La$_2$MgNi$_2$ (#127)
functional: r2SCAN meta-GGA
modulus of the magnesium nuclear quadrupole coupling e²Qq/h: 3.05 MHz
highest NQR transition frequency for Mg: 0.916 MHz
V$_{zz}$ at the Ni nucleus: 3.98 ×10²¹ V/m²
η of the EFG at Ni: 0.11
modulus of the nickel nuclear quadrupole coupling e²Qq/h: 15.6 MHz
highest NQR transition frequency for Ni: 7.81 MHz

Ba$_2$MgAg (#63)
functional: r2SCAN meta-GGA
modulus of the magnesium nuclear quadrupole coupling e²Qq/h: 2.59 MHz
highest NQR transition frequency for Mg: 0.734 MHz
V$_{zz}$ at the Ag nucleus: -5.34 ×10²¹ V/m²
η of the EFG at Ag: 0.09

K2HfCl8 (C2/m)
functional: r²SCAN+rVV10
modulus of the hafnium nuclear quadrupole coupling e²Qq/h: 157 MHz
highest NQR transition frequency for Hf: 31.9 MHz

C$_{10}$H$_9$AuBrNS (#2)
functional: r²SCAN+rVV10
modulus of the sulfur nuclear quadrupole coupling e²Qq/h: 28.6 MHz
highest NQR transition frequency for S: 15.0 MHz
V$_{zz}$ at the Br nucleus: 30.4 ×10²¹ V/m²
η of the EFG at Br: 0.09
modulus of the bromine nuclear quadrupole coupling e²Qq/h: 227 MHz
highest NQR transition frequency for Br: 114 MHz

Co3Be2Ge (P-3m1)
functional: r2SCAN meta-GGA
modulus of the germanium nuclear quadrupole coupling e²Qq/h: 1.91 MHz
highest NQR transition frequency for Ge: 0.318 MHz

Hg$_2$CrPaO$_6$ (#148)
functional: r²SCAN+U
modulus of the oxygen nuclear quadrupole coupling e²Qq/h: 3.38 MHz
highest NQR transition frequency for O: 0.944 MHz

Cs2TaBr5Cl (I4mm)
functional: r²SCAN+rVV10
modulus of the tantalum nuclear quadrupole coupling e²Qq/h: 1250 MHz
highest NQR transition frequency for Ta: 268 MHz
V$_{zz}$ at the Cl nucleus: 6.40 ×10²¹ V/m²
η of the EFG at Cl: 0.00
modulus of the chlorine nuclear quadrupole coupling e²Qq/h: 12.6 MHz
highest NQR transition frequency for Cl: 6.32 MHz

Sr3BiAs (Pmmn)
functional: r²SCAN+rVV10
modulus of the arsenic nuclear quadrupole coupling e²Qq/h: 16.8 MHz
highest NQR transition frequency for As: 9.60 MHz

HfTiN (#12)
functional: r2SCAN meta-GGA
modulus of the titanium nuclear quadrupole coupling e²Qq/h: 3.55 MHz
highest NQR transition frequency for Ti: 0.754 MHz
V$_{zz}$ at the N nucleus: -0.27 ×10²¹ V/m²
η of the EFG at N: 0.62
modulus of the nitrogen nuclear quadrupole coupling e²Qq/h: 0.134 MHz
highest NQR transition frequency for N: 0.122 MHz

CsCrI$_3$ (#60)
functional: r²SCAN+U+rVV10
modulus of the chromium nuclear quadrupole coupling e²Qq/h: 24.1 MHz
highest NQR transition frequency for Cr: 12.4 MHz

La$_2$Rh$_3$Ir$_2$B$_4$ (#69)
functional: r2SCAN meta-GGA
modulus of the boron nuclear quadrupole coupling e²Qq/h: 0.435 MHz
highest NQR transition frequency for B: 0.225 MHz

CaPdIrO$_6$ (#163)
functional: r2SCAN meta-GGA
modulus of the oxygen nuclear quadrupole coupling e²Qq/h: 5.29 MHz
highest NQR transition frequency for O: 1.46 MHz

Rb$_4$MgH$_6$ (#128)
functional: r2SCAN meta-GGA
modulus of the magnesium nuclear quadrupole coupling e²Qq/h: 7.25 MHz
highest NQR transition frequency for Mg: 2.17 MHz

Y$_6$Ga$_2$Al (#189)
functional: r2SCAN meta-GGA
modulus of the aluminum nuclear quadrupole coupling e²Qq/h: 3.00 MHz
highest NQR transition frequency for Al: 0.900 MHz

Fr$_4$K$_2$BiSb (#187)
functional: r²SCAN+rVV10
modulus of the antimony nuclear quadrupole coupling e²Qq/h: 29.9 MHz
highest NQR transition frequency for Sb: 8.96 MHz

TiAl$_3$ (#194)
functional: r2SCAN meta-GGA
modulus of the aluminum nuclear quadrupole coupling e²Qq/h: 3.78 MHz
highest NQR transition frequency for Al: 1.11 MHz